Formula, Symmetry, Functional, Remark, Result
fluorite-type SiO2, -, HSE06, -, cell volume 91.72 Å³; number of formula units Z 4; volume per atom 7.643 Å³
MoCu5, P-62m, r2SCAN, -, cell volume 73.46 Å³; number of atoms in the cell 6; volume per atom 12.24 Å³
Au5SnAs2, Immm, MACE-MPA-0 (machine-learned potential), doubtful: it relaxed to a cell whose proportions differ from the given one's by over 8%, unit-cell volume 328.9 Å³; number of formula units Z 2; volume per atom 20.56 Å³
rock-salt ThC, Fm-3m, HSE06, -, unit cell volume 153.4 Å³; number of atoms in the cell 8
In3Al2P2Sb3, R3m, PBEsol, -, unit cell volume (hexagonal axes) 859.9 Å³; number of formula units Z 3
Pb2SnTiO6, Amm2, MACE-MPA-0 (machine-learned potential), -, cell volume V 275.1 Å³; number of formula units Z 2
Ni2RhAl5, Imm2, BEEF-vdW, -, volume of the unit cell (16 atoms) 216.8 Å³
SrIr2Sn2, P4/nmm, r²SCAN+rVV10, -, volume of the unit cell (Z = 2) 219.5 Å³; volume per atom 21.95 Å³